{"formula": "L12-ordered PtFe3", "xc": "OFR2", "unit cell volume (4 atoms) [Å³]": 50.60, "volume per atom [Å³]": 12.65}